At the r2SCAN+rVV10 level, Ba2Sr2Sb2S [I4/mmm] shows a distance to the next valence band of 0.05 eV.
At the r2SCAN meta-GGA level, Ag4AlF7 [C2/m] shows a distance to the next valence band of 0.00 eV.